{"compound": "Nb11Ni", "space_group": "No. 71", "method": "r²SCAN", "volume of the conventional unit cell [Å³]": 417.2, "number of formula units Z": 2}
{"compound": "KIn3Cl4", "space_group": "No. 13", "method": "r²SCAN+rVV10", "volume of the conventional unit cell [Å³]": 469.3, "number of atoms in the cell": 16, "volume per atom [Å³]": 29.33}
{"compound": "Rb2Y2FeO5", "space_group": "No. 1", "method": "r²SCAN+U", "volume of the conventional unit cell (20 atoms) [Å³]": 323.0, "volume per atom [Å³]": 16.15}
{"compound": "Mn6Co5Ga", "space_group": "No. 65", "method": "r²SCAN", "volume of the conventional unit cell [Å³]": 294.7, "number of atoms in the cell": 24, "volume per atom [Å³]": 12.28}
{"compound": "HfGeSi2O8", "space_group": "No. 6", "method": "PBEsol", "volume of the conventional unit cell [Å³]": 112.3, "number of formula units Z": 1}
{"compound": "IrPd", "space_group": "P4/mmm", "method": "revPBE", "volume of the conventional unit cell [Å³]": 29.88, "number of formula units Z": 1}
{"compound": "InBAsSb", "space_group": "No. 6", "method": "PBEsol", "volume of the conventional unit cell [Å³]": 181.0, "number of formula units Z": 2, "volume per atom [Å³]": 22.62}
{"compound": "K7TaO6", "space_group": "No. 146", "method": "optB88-vdW", "volume of the conventional unit cell (hexagonal axes) [Å³]": 752.6, "number of atoms in the cell": 42}
{"compound": "VSn", "space_group": "P6/mmm", "method": "r²SCAN", "volume of the conventional unit cell (6 atoms) [Å³]": 118.3}
{"compound": "AgMg15Si16O48", "space_group": "No. 35", "method": "HSEsol", "volume of the conventional unit cell (Z = 2) [Å³]": 1286}
{"compound": "MgIn2Te4", "space_group": "No. 40", "method": "HSE06", "volume of the conventional unit cell [Å³]": 1011, "number of formula units Z": 4}
{"compound": "Na2CaBr4", "space_group": "No. 139", "method": "rMS-RPBEl", "volume of the conventional unit cell [Å³]": 533.7, "number of atoms in the cell": 14, "volume per atom [Å³]": 38.12}
{"compound": "SrCu2SiSe4", "space_group": "No. 23", "method": "r²SCANh", "volume of the conventional unit cell [Å³]": 377.3, "number of formula units Z": 2, "volume per atom [Å³]": 23.58}
{"compound": "ordered In0.8Al0.2Sb", "space_group": "No. 160", "method": "rev-vdW-DF2", "volume of the conventional unit cell (hexagonal axes, 30 atoms) [Å³]": 1060}
{"compound": "Ni6CoPt", "space_group": "No. 187", "method": "HSE06", "remark": "doubtful: the cell isn't fully relaxed", "volume of the conventional unit cell [Å³]": 97.51, "number of formula units Z": 1, "volume per atom [Å³]": 12.19}
{"compound": "Ta5Ir3C", "space_group": "No. 193", "method": "r²SCAN", "volume of the conventional unit cell (Z = 2) [Å³]": 276.1, "volume per atom [Å³]": 15.34}
{"compound": "Ti3NbMoAl3", "space_group": "P4mm", "method": "PBEsol", "volume of the conventional unit cell (Z = 1) [Å³]": 127.3}
{"compound": "Mn3SeS2", "space_group": "No. 194", "method": "r²SCAN+rVV10", "volume of the conventional unit cell [Å³]": 213.6, "number of formula units Z": 2}
{"compound": "ZrTi3O8", "space_group": "No. 71", "method": "rigid-ion Morse (force field)", "volume of the conventional unit cell [Å³]": 266.0, "number of formula units Z": 2}
{"compound": "Ga4PAs2Sb", "space_group": "No. 1", "method": "PET-OMat-S (machine-learned potential)", "volume of the conventional unit cell [Å³]": 196.3, "number of atoms in the cell": 8}
{"compound": "Ta3Cr4", "space_group": "No. 139", "method": "MACE-MPA-0 (machine-learned potential)", "volume of the conventional unit cell (Z = 2) [Å³]": 203.9}
{"compound": "LaMg11Ni", "space_group": "No. 12", "method": "r²SCAN", "volume of the conventional unit cell (Z = 2) [Å³]": 584.2, "volume per atom [Å³]": 22.47}
{"compound": "MnCo2Al", "space_group": "Fm-3m", "method": "WC", "volume of the conventional unit cell [Å³]": 180.0, "number of atoms in the cell": 16}
{"compound": "Zr6N", "space_group": "No. 162", "method": "PBEsol", "volume of the conventional unit cell (7 atoms) [Å³]": 139.5}
{"compound": "β′-TaRu", "method": "revTPSS", "volume of the conventional unit cell [Å³]": 31.11, "number of atoms in the cell": 2}
{"compound": "FeAl2", "space_group": "No. 70", "method": "SOGGA", "volume of the conventional unit cell [Å³]": 300.2, "number of atoms in the cell": 24, "volume per atom [Å³]": 12.51}
{"compound": "SrCa2Sn3Te6", "space_group": "No. 164", "method": "HSE06+D3", "volume of the conventional unit cell (12 atoms) [Å³]": 379.7}
{"compound": "Rb5KO2Te", "space_group": "No. 123", "method": "HSE06", "volume of the conventional unit cell [Å³]": 345.6, "number of formula units Z": 1}
{"compound": "SrZrAu2", "space_group": "P4/mmm", "method": "vdW-DF2", "volume of the conventional unit cell (4 atoms) [Å³]": 102.3}
{"compound": "KNaCu2O4", "space_group": "No. 59", "method": "r²SCAN+U", "volume of the conventional unit cell [Å³]": 238.4, "number of atoms in the cell": 16}
{"compound": "LiPbLaHf3O9", "space_group": "P3m1", "method": "PET-MAD-S 1.6 (machine-learned potential)", "volume of the conventional unit cell (Z = 1) [Å³]": 210.3}
{"compound": "Gd2LuScO6", "space_group": "No. 14", "method": "SevenNet-l3i5 (machine-learned potential)", "volume of the conventional unit cell (20 atoms) [Å³]": 266.9}